Calculated properties

1. Ni6SiAs (P4/mmm): DFT (PBEsol) (remark: doubtful: the average over energy may be far from the value at the Fermi level itself, and can even change the other way) DOS near EF (about ±0.2 eV) 0.594 states/eV per atom